{"compound": "ZrTi3O8", "space_group": "Cmmm", "method": "rigid-ion Morse (force field)", "unit-cell volume [Å³]": 265.0, "number of atoms in the cell": 24, "volume per atom [Å³]": 11.04}
{"compound": "indium monophosphide", "method": "AM05", "unit-cell volume (Z = 4) [Å³]": 205.0}
{"compound": "TiPt3", "space_group": "#139", "method": "MEAM (force field)", "cell volume V [Å³]": 122.6, "number of formula units Z": 2}
{"compound": "KNi4O8", "space_group": "#87", "method": "r²SCAN+U", "unit cell volume (26 atoms) [Å³]": 258.2, "volume per atom [Å³]": 9.930}
{"compound": "MoReTe4", "space_group": "#187", "method": "PBE+D3(BJ)", "cell volume V (6 atoms) [Å³]": 145.3}
{"compound": "CdAlSbTe", "space_group": "R3m", "method": "HSEsol", "cell volume (hexagonal axes, Z = 3) [Å³]": 372.6, "volume per atom [Å³]": 31.05}
{"compound": "MgLaCrO4", "space_group": "P4/nmm", "method": "PBE+U", "unit cell volume (14 atoms) [Å³]": 170.1}
{"compound": "Zr4InC2", "space_group": "#194", "method": "DFT (r2SCAN)", "conventional cell volume (14 atoms) [Å³]": 251.2}
{"compound": "lutetium sesquioxide", "space_group": "#38", "method": "PBE0", "conventional cell volume (10 atoms) [Å³]": 163.1, "volume per atom [Å³]": 16.31}
{"compound": "Cd5S2Se3", "space_group": "#5", "method": "hybrid DFT (HSE06)", "unit cell volume [Å³]": 550.6, "number of formula units Z": 2}
{"compound": "Cs2AuBi", "space_group": "#63", "method": "OFR2", "unit-cell volume [Å³]": 676.5, "number of formula units Z": 4}
{"compound": "ordered Hf0.5Zr0.5", "space_group": "#164", "method": "DFT-PBEsol", "cell volume [Å³]": 88.22, "number of atoms in the cell": 4, "volume per atom [Å³]": 22.05}
{"compound": "ThCr2Si2", "space_group": "#139", "method": "DFT (r2SCAN)", "unit-cell volume (10 atoms) [Å³]": 179.6, "volume per atom [Å³]": 17.96}
{"compound": "Sc4Ru3Ga", "space_group": "R-3m", "method": "r²SCAN+rVV10", "volume of the conventional unit cell (hexagonal axes, 24 atoms) [Å³]": 398.6}
{"compound": "AlB2-type hafnium diboride", "space_group": "#191", "method": "DFT-PBE", "unit-cell volume [Å³]": 29.83, "number of atoms in the cell": 3}
{"compound": "AlInGa6P2As6", "space_group": "#8", "method": "GFN1-xTB (tight binding)", "conventional cell volume (32 atoms) [Å³]": 750.2}
{"compound": "Be2GaGeSiN5", "space_group": "#5", "method": "DFT (r2SCAN)", "unit-cell volume [Å³]": 740.8, "number of formula units Z": 8, "volume per atom [Å³]": 9.260}
{"compound": "BaMgAgBi", "space_group": "#216", "method": "WC", "volume of the unit cell (Z = 4) [Å³]": 460.2, "volume per atom [Å³]": 28.76}
{"compound": "(PH4)(PI2Cl)I", "space_group": "P1", "method": "r²SCAN+D4", "unit-cell volume (10 atoms) [Å³]": 247.9, "volume per atom [Å³]": 24.79}
{"compound": "CeB2S", "space_group": "P4/mmm", "method": "DFT-PBE", "unit-cell volume (Z = 3) [Å³]": 198.0}
{"compound": "Sc3Co2In4", "space_group": "#174", "method": "DFT (r2SCAN)", "volume of the unit cell (9 atoms) [Å³]": 172.3}
{"compound": "Sn3GeSi2", "space_group": "#2", "method": "hybrid DFT (HSE06)", "cell volume V [Å³]": 328.0, "number of formula units Z": 2}
{"compound": "RbVN2", "space_group": "#227", "method": "DFT (r2SCAN)", "cell volume [Å³]": 562.1, "number of formula units Z": 8}
{"compound": "ScGaN2", "space_group": "#166", "method": "optB86b-vdW", "conventional cell volume (hexagonal axes) [Å³]": 125.3, "number of formula units Z": 3}